Calculated properties

VCuAuAgTe4 (P222) by GGA-PBEsol (remark: without LO-TO splitting) → highest Γ-point phonon frequency 267 cm^-1
SnPbSSe (P2/m), under biaxial strain of -1.6% in the (010) plane by r²SCAN (remark: without LO-TO splitting) → highest Γ-point phonon frequency 207 cm^-1
Hf2PbSrO6 (Imm2) by MACE-MPA-0 (machine-learned potential) (remark: without LO-TO splitting) → highest Γ-point phonon frequency 754 cm^-1
GaTiSc2C (P4/mmm) by MACE-MPA-0 (machine-learned potential) (remark: without LO-TO splitting) → highest Γ-point phonon frequency 447 cm^-1
In4SiGe3P4 (Cm) by GGA-PBEsol (remark: without LO-TO splitting) → highest Γ-point phonon frequency 363 cm^-1
FeCo3 (I4/mmm) by r²SCAN (remark: without LO-TO splitting) → highest Γ-point phonon frequency 316 cm^-1
magnesium boron nitride (P4/mmm), uniaxially strained by -2.4% along [001] by r²SCAN (remark: without LO-TO splitting) → highest Γ-point phonon frequency 1801 cm^-1
hexagonal InGaO3 (P63/mmc) by r²SCAN (remark: without LO-TO splitting) → highest Γ-point phonon frequency 674 cm^-1
NbTiY2Ge2 (P-4m2) by PET-OMat-S (machine-learned potential) (remark: without LO-TO splitting) → highest Γ-point phonon frequency 258 cm^-1
InScC3N6 (Cm) by PET-OMat-S (machine-learned potential) (remark: without LO-TO splitting) → highest Γ-point phonon frequency 2106 cm^-1
CdHf5 (P4/mmm), uniaxially strained by -1% along [100] by r²SCAN (remark: without LO-TO splitting) → highest Γ-point phonon frequency 143 cm^-1
WY6O12 (R-3), under biaxial strain of +3% in the (11-20) plane, other dimensions fixed by r²SCAN (remark: without LO-TO splitting) → highest Γ-point phonon frequency 755 cm^-1
GaV (Cmcm), under biaxial strain of -0.75% in the (001) plane by CHGNet 0.3.0 (machine-learned potential) (remark: without LO-TO splitting) → highest Γ-point phonon frequency 254 cm^-1
potassium hexafluorostannate(IV) (P-31m) by SG4 (remark: without LO-TO splitting) → highest Γ-point phonon frequency 540 cm^-1
BaAu2S4O16 (C2/m) by r²SCAN (remark: without LO-TO splitting) → highest Γ-point phonon frequency 1308 cm^-1
NiRh2LiC (P4/mmm) by HSE06 (remark: without LO-TO splitting) → highest Γ-point phonon frequency 579 cm^-1
CaB2C6 (Fmm2) by r²SCAN (remark: without LO-TO splitting) → highest Γ-point phonon frequency 1424 cm^-1
Al2Ga3N3P2 (R3m) by r²SCAN (remark: without LO-TO splitting) → highest Γ-point phonon frequency 730 cm^-1
Hg2Cd3S4Te (Imm2), under biaxial strain of +3% in the (100) plane, other dimensions fixed by r²SCAN (remark: without LO-TO splitting) → highest Γ-point phonon frequency 251 cm^-1
Si7Ge9 (P3m1), uniaxially strained by +0.8% along [0001] by r²SCAN (remark: without LO-TO splitting) → highest Γ-point phonon frequency 484 cm^-1
Ga3In5Te4Se4 (P3m1) by MACE-MPA-0+D3(BJ) (machine-learned potential) (remark: without LO-TO splitting) → highest Γ-point phonon frequency 245 cm^-1
AlGa2InO6 (P2_1/m) by r²SCAN (remark: without LO-TO splitting) → highest Γ-point phonon frequency 776 cm^-1
BiSO (I4/mmm) by PET-OMAD-S (machine-learned potential) (remark: without LO-TO splitting) → highest Γ-point phonon frequency 514 cm^-1
Fe4CaSrGe4 (Cmmm) by r²SCAN (remark: without LO-TO splitting) → highest Γ-point phonon frequency 269 cm^-1